Computed values

[DFT (r2SCAN)] Ru4Zr3Hf (space group Pmmm): position of the reflectivity dip = 460 nm, reflectance at the dip minimum = 47 %
[DFT (r2SCAN)] Ti8C5 (space group R-3m): position of the reflectivity dip = 600 nm, reflectance at the dip minimum = 41 %
[DFT (r2SCAN)] Pb2Mg4Cs (space group R-3m): position of the reflectivity dip = 410 nm, reflectance at the dip minimum = 59 %
[DFT (r2SCAN)] Zr5CS5 (space group C2/m): position of the reflectivity dip = 420 nm, reflectance at the dip minimum = 20 %
[DFT (r2SCAN)] HfSb (space group P6_3/mmc): position of the reflectivity dip = 570 nm, reflectance at the dip minimum = 40 %
[DFT (r2SCAN)] VPa3Ba4O12 (space group Im-3m): position of the reflectivity dip = 520 nm, reflectance at the dip minimum = 11 %
[DFT (r2SCAN)] NiNdP (space group P6_3/mmc): position of the reflectivity dip = 450 nm, reflectance at the dip minimum = 29 %
[DFT (r2SCAN)] Ag2Se (space group Fm-3m): position of the reflectivity dip = 420 nm, reflectance at the dip minimum = 23 %
[DFT (r2SCAN)] PtCo2Ti (space group P4/mmm): position of the reflectivity dip = 460 nm, reflectance at the dip minimum = 62 %
[DFT (r2SCAN)] Pd3ZrSc2 (space group Cmmm): position of the reflectivity dip = 430 nm, reflectance at the dip minimum = 23 %
[DFT (r2SCAN)] CuRh2La2 (space group Immm): position of the reflectivity dip = 520 nm, reflectance at the dip minimum = 48 %
[DFT (r2SCAN)] Zr4C3As (space group P6_3/mmc): position of the reflectivity dip = 640 nm, reflectance at the dip minimum = 39 %
[r²SCAN+rVV10] La2N (space group R-3m): position of the reflectivity dip = 400 nm, reflectance at the dip minimum = 18 %
[DFT (r2SCAN)] Cu2RhCoSc4 (space group R-3m): position of the reflectivity dip = 390 nm, reflectance at the dip minimum = 35 %
[DFT (r2SCAN)] ZnIr4Sc3 (space group P4/mmm): position of the reflectivity dip = 410 nm, reflectance at the dip minimum = 35 %
[DFT (r2SCAN)] RhCoTa (space group P6_3/mmc): position of the reflectivity dip = 440 nm, reflectance at the dip minimum = 54 %
[DFT (r2SCAN)] V3Ta2Si (space group R-3m): position of the reflectivity dip = 690 nm, reflectance at the dip minimum = 55 %
[r²SCAN+rVV10] La6SbS5 (space group C2/m): position of the reflectivity dip = 600 nm, reflectance at the dip minimum = 10 %
[DFT (r2SCAN)] TiPtZn2 (space group P21/m): position of the reflectivity dip = 390 nm, reflectance at the dip minimum = 43 %
[DFT (r2SCAN)] Ru3TbB2 (space group P6/mmm): position of the reflectivity dip = 520 nm, reflectance at the dip minimum = 42 %
[DFT (r2SCAN)] Pb3NiTm5 (space group P6_3/mcm): position of the reflectivity dip = 540 nm, reflectance at the dip minimum = 45 %
[DFT (r2SCAN)] AuNi2Nb2 (space group P4/mbm): position of the reflectivity dip = 600 nm, reflectance at the dip minimum = 51 %
[DFT (r2SCAN)] MoP4 (space group C2/c): position of the reflectivity dip = 440 nm, reflectance at the dip minimum = 41 %
[DFT (r2SCAN)] HfCrZn4 (space group F-43m): position of the reflectivity dip = 510 nm, reflectance at the dip minimum = 51 %